At the DFT-r2SCAN level, Pt<sub>5</sub>ZnSi (P4/mmm) shows a formation energy per atom of -0.52 eV atom⁻¹.

According to DFT-r2SCAN, LiTiIn<sub>2</sub> (P4/mmm) has a mass per unit volume of 6.35 g/cm3, a cohesive energy of 3.05 eV atom⁻¹ and an electronic DOS g(E<sub>F</sub>) of 0.43 per eV per atom.

At the HSEsol level, Rb<sub>2</sub>PdCl<sub>4</sub> (rubidium tetrachloropalladate(II)) (P4/mmm) shows a theoretical bandgap energy of 3.34 eV.

According to DFT-r2SCAN, RbPaS<sub>3</sub> (Pnma) has a theoretical bandgap energy of 1.85 eV.

According to DFT-r2SCAN, AlTaC<sub>2</sub> (R-3m) has a N(E) within ~0.2 eV of E<sub>F</sub> of 0.135 states/eV per atom, a polarization-averaged intraband plasma energy of 4.604 eV, an unscreened plasma energy in the basal plane of 4.703 eV, a c-axis Drude plasma frequency of 4.401 eV, a ρ<sub>0λ</sub> averaged over transport directions of 18.71 10⁻¹⁶ Ω m² and a ρλ figure of merit for basal-plane transport of 17.93 10⁻¹⁶ Ω m².

At the DFT-PBE level, Ag<sub>3</sub>Au (Fm-3m) shows an atomic volume of 18.0 Å³ per atom.

According to r2SCAN+rVV10, TlSr<sub>2</sub>F<sub>2</sub> (I4/mmm) has an atomic volume of 23.6 Å³ per atom.

At the DD-r2SCANH with spin-orbit coupling level, CsAlO<sub>2</sub> (caesium aluminate) (Fd-3m) shows an energy by which the lowest direct gap exceeds the band gap with the DD-r2SCANH functional of 0.00 eV.

At the DFT-r2SCAN level, ErAl<sub>3</sub>C<sub>3</sub> (P6<sub>3</sub>/mmc) (species: H2O O2) shows an exothermicity of the H<sub>2</sub>O uptake reaction of 3.49 eV per molecule, a first-step H<sub>2</sub>O uptake by mass of 25.4 %, an exothermicity of the O<sub>2</sub> uptake reaction of 10.67 eV per molecule and a first-step O<sub>2</sub> uptake by mass of 22.5 %.

At the DFT-r2SCAN level, KMgP (P4/nmm) shows a magnetic moment of 0.00 μB per atom.

At the rigid-ion Morse (force field) level, spinel nickel(II) chromite (Fd-3m) (+4.5% (001) biaxial strain, out-of-plane dimension fixed) shows a strain energy per atom of 50.02 meV atom⁻¹ and an avg. in-plane stress (+ = tension) of 15.28 GPa.

According to PET-MAD-S 1.6+D3(BJ) (machine-learned potential), magnesite (MgCO3) (R-3c) (-1% biaxial strain in the (0001) plane) has a strain energy per atom of 1.785 meV atom⁻¹ and an avg. in-plane stress (+ = tension) of -3.142 GPa.

According to DFT-r2SCAN, CaMoN<sub>2</sub> (P6<sub>3</sub>/mmc) has a mass per unit volume of 6.07 g/cm3, a decomposition energy ΔE<sub>d</sub> (compound minus competing phases) of -93 meV atom⁻¹ and a cohesive energy of 5.41 eV atom⁻¹.

According to DFT-r2SCAN, YHf3S6 (C2/m) has a smallest principal plasma frequency ħω_p of 2.61 eV, a total solar absorptance of a smooth, flat surface of 58 %, a quasi-static Q<sub>LSPR</sub> (−ε<sub>1</sub>/ε<sub>2</sub>) at 633 nm of 0.00, a R at 633 nm of 23 %, a light transmittance τ<sub>v</sub> of a layer of thickness 10 nm under daylight illumination of 72 % and a ΔR between polarizations at 633 nm of 13 points.

At the DFT-r2SCAN level, the (010) surface of Zr3Ni (Cmcm) (no spin) shows a specific surface energy of 1.61 J/m².

According to DFT-PBE, Li4(HF2)F3 (P-6m2) has a mass per unit volume of 2.42 g/cm3 and a cohesive energy of 4.13 eV atom⁻¹.